compound  theory  conventional cell volume [Å³]  number of atoms in the cell
half-Heusler NbRuSb  r2SCAN meta-GGA  233.9  12